Simulation summary

| Crystal | Space group | Method | Volume [Å³ per atom] |
|---|---|---|---|
| lithium zinc aluminum fluoride (LiZnAlF6) | P-42_1m | DFT (r2SCAN) | 10.2 |
| MnUNSe | P4/nmm | r²SCAN+rVV10 | 16.6 |
| AlCrO3 | R3c | DFT (r2SCAN) | 9.1 |
| Au2HgTl2Bi intermetallic | Fmm2 | DFT (r2SCAN) | 25.0 |